Calculated properties

Al$_2$Cu$_4$Zr$_3$ in C2/m; DFT (r2SCAN); Re ε$_r$ at 633 nm wavelength -2.5; ε$_2$ at 633 nm 15
Ga$_5$Rh$_6$Y in Cmmm; DFT (r2SCAN); Y 4d PDOS at E$_F$ (states/eV/Y atom) 0.21; Rh 4d PDOS at E$_F$ (states/eV/Rh atom) 0.43; Ga 4s PDOS at E$_F$ (states/eV/Ga atom) 0.021; Ga 4p PDOS at E$_F$ (states/eV/Ga atom) 0.17
AlLaCa in R$\bar{3}$m; DFT (r2SCAN); absorptive part of the interband relative permittivity at 0.5 eV 26; absorptive part of the interband relative permittivity at 0.75 eV 27; absorptive part of the interband relative permittivity at 1 eV 30; absorptive part of the interband relative permittivity at 1.25 eV 34; absorptive part of the interband relative permittivity at 1.5 eV 31; absorptive part of the interband relative permittivity at 2 eV 25
CeCdSn2 in P4/mmm; DFT (r2SCAN); electron occupation of the 5s subshell per tin atom 1.5; normalized first moment of the occupied Sn 5s projected density of states about E$_F$ -7.19 eV; electron occupation of the 5p subshell per tin atom 2.7; normalized first moment of the occupied Sn 5p projected density of states about E$_F$ -2.51 eV
Al$_7$NiTi$_4$ in Immm, (001) facet, 12.0-Å-thick slab; HSEsol (remark: doubtful: it includes the strain energy of another functional's geometry); γ$_{surf}$ 2.02 J/m2
Fe$_2$CsF$_6$ in Pnma; hybrid DFT (HSE06); calculated electronic band gap 1.43 eV
Ag$_2$CaSe$_2$ in P$\bar{3}$m1; DFT (r2SCAN) (remark: without LO-TO splitting); top zone-centre optical mode 192 1/cm
ScAgFr$_2$Br$_2$Cl$_4$ in I4/mmm; PET-MAD-S 1.6 (machine-learned potential); lowest ω$_{opt}$(Γ) (< 0 if imaginary) 31.22 1/cm
tetragonal InTe in I4/mcm; r2SCAN + SOC (remark: The undoped crystal's own electrons and holes change the coefficient by 10 μV/K or more up to 10¹⁹ per cm³ at 300 K, up to 10²⁰ at 600 K and up to 10²⁰ at 900 K, and the second set's often at heavier doping and lower temperature too. Those values, of which some even have their sign reversed, hang on the overlap, and on giving electrons and holes the same relaxation time. r2SCAN can close a real gap. HSE06 gives these bands a gap of 0.15 eV); intrinsic Seebeck coefficient at room temperature -52 μV K⁻¹; intrinsic Seebeck coefficient at 600 K -66 μV K⁻¹; intrinsic Seebeck coefficient at 900 K -71 μV K⁻¹
Ba$_2$Ge$_2$Te$_5$ in Pna2$_1$; hybrid DFT (HSE06); calculated electronic band gap 1.35 eV
TiZrHf$_2$O$_8$ in Cmm2, -1.2% (001) biaxial strain; hybrid DFT (HSE06); calculated E$_g$^dir 4.375 eV; total energy per atom referenced to zero strain 4.190 meV atom⁻¹; mean in-plane normal stress in the tension-positive convention -4.715 GPa
ordered Mg$_{0.5}$Zn$_{0.5}$S in P$\bar{4}$m2; DFT (r2SCAN); largest electro-optic tensor element r$_{ij}$ 0.95 pm/V; maximum electro-optic figure of merit n³r 9.23 pm/V; highest n³r normalized by the relative permittivity in the field direction 1.28 pm/V
D019 Ir$_3$W, substitutional Ni impurity at the W site, substituted fraction x = 1/6; DFT-PBEsol; DOS within ~0.4 eV of E$_F$ 0.677 states/eV per atom; spin polarisation in the vicinity of the Fermi level -6.50 %; net spin magnetization integrated over the cell 1.133 μ_B; highest spin moment of any atom 0.559 μ_B
RhInS$_3$ in R3m; optB88-vdW; net magnetic moment μ 0.00 μ_B/atom
NpLi$_4$O$_5$ in I4/m; DFT (r2SCAN); m$_e$* 5.10 m_0
Tm$_3$SmRb$_4$Se$_8$ in R$\bar{3}$m; hybrid DFT (HSE06) (remark: 4f levels left out); calculated electronic band gap 2.71 eV
ordered Ga$_{0.875}$Al$_{0.125}$As in F$\bar{4}$3m, substitutional Mn impurity at the Ga site, Wyck. 4a, frac. coords. 0 0 0; r2SCAN with HSE06 band edges (remark: further charges may be stable); no. of unpaired electrons for defect charge 0 4; no. of unpaired electrons for defect charge -1 5
PdHgCs$_2$F$_6$ in I4/mmm; r2SCAN + SOC; bandgap (r2SCAN, SOC included) 1.37 eV
ordered In$_{0.25}$Al$_{0.75}$N in Cm; DFT (r2SCAN); mean atoms-in-molecules (AIM) basin volume for In 13.7 Å^3; mean atoms-in-molecules (AIM) basin volume for Al 4.0 Å^3; mean atoms-in-molecules (AIM) basin volume for N 16.8 Å^3
AuRhTa$_2$ in Pmmm; DFT (r2SCAN); EFG tensor eigenvalue V$_{zz}$ for Ta -6.43 ×10²¹ V/m²; magnitude of the Ta quadrupole coupling constant 493 MHz; highest pure quadrupole resonance frequency of tantalum 101 MHz; EFG tensor eigenvalue V$_{zz}$ for Rh -5.43 ×10²¹ V/m²; η$_Q$(Rh) 0.84
TlBr(110) [Pm$\bar{3}$m] grown on CuGaSe$_2$(101) [I$\bar{4}$2d], coincidence cell 2; r2SCAN+rVV10; ideal work of separation (W$_{sep}$) 0.370 J/m2; shortest nearest-neighbor distance across the interface 2.43 Å; interface dipole potential step ΔV -0.603 eV
MgCa$_2$Te$_3$ in P$\bar{3}$m1; SevenNet-0 (machine-learned potential); enthalpy of formation -1.37 eV per atom
CaSnO$_3$(010) [Pnma] grown on Mg$_2$SiO$_4$(101) [Pnma]; r2SCAN+rVV10; ideal work of separation (W$_{sep}$) 2.70 J/m2; shortest nearest-neighbor distance across the interface 2.00 Å; interface dipole potential step ΔV 0.95 eV
CrZn$_2$MgN$_4$ in Pmn2$_1$; DFT (r2SCAN); EFG tensor eigenvalue V$_{zz}$ for Mg -0.79 ×10²¹ V/m²; η$_Q$(Mg) 0.67; magnitude of the Mg quadrupole coupling constant 3.82 MHz; highest pure quadrupole resonance frequency of magnesium 1.07 MHz; EFG tensor eigenvalue V$_{zz}$ for Zn 1.33 ×10²¹ V/m²; η$_Q$(Zn) 0.61
V6InGa in Pm-3; DFT (r2SCAN); λ$_{dip}$ (reflectance) 700 nm; reflectivity at the dip 53 %
Al$_3$InP$_2$As$_2$ in R3m, +2% (0001) biaxial strain; DFT (r2SCAN); lowest ω$_{opt}$(Γ) (< 0 if imaginary) 55.56 1/cm; relative permittivity ε$_r$ (electronic contribution, averaged over directions) 8.447; orientationally averaged refractive index in the long-wavelength limit 2.906
YKS$_2$ in R$\bar{3}$m, absolute temperature 600 K; r2SCAN+rVV10; lattice thermal conductivity κ$_L$ of an individual 100 nm crystallite along the a axis 2.8 W m⁻¹ K⁻¹; κ$_L$ along b in a single 100 nm grain 2.8 W m⁻¹ K⁻¹; κ$_L$ along c in a single 100 nm grain 1.2 W m⁻¹ K⁻¹
Y3Mg4 in I4/mmm; DFT (r2SCAN); density of states at the Fermi level 0.78 per eV per atom
Pt$_{14}$PdRu in P4/mmm; DFT (r2SCAN); density of states at the Fermi level 1.55 per eV per atom
AgSbTeO$_6$ in P$\bar{3}$1c; DFT (r2SCAN); bulk modulus B$_0$ 84 GPa
CrAl$_2$InS$_6$ in C2/c; DFT (r2SCAN); stiffness coefficient c$_{11}$ 125 GPa; stiffness coefficient c$_{12}$ 51.3 GPa; stiffness coefficient c$_{13}$ 51.5 GPa; stiffness coefficient c$_{22}$ 133 GPa; stiffness coefficient c$_{23}$ 57.8 GPa; stiffness coefficient c$_{33}$ 137 GPa
ScSbO$_4$ in Cmmm; hybrid DFT (HSE06); calculated electronic band gap 3.46 eV